First-principles data

hybrid DFT (HSE06) gives W2Nb2Si7Ge (I4mm) a calculated band gap of 0.00 eV.
hybrid DFT (HSE06) gives SrRh2H8 (strontium rhodium hydride) (Cmmm, No. 65) a calculated band gap of 0.00 eV.
hybrid DFT (HSE06) predicts that Co3NbO8 (cobalt niobium oxide) (P1, No. 1) has a calculated band gap of 2.26 eV.
GW (G0W0@PBE) predicts that LiBaP (lithium barium phosphide) (P-6m2, No. 187) has a calculated band gap of 1.15 eV.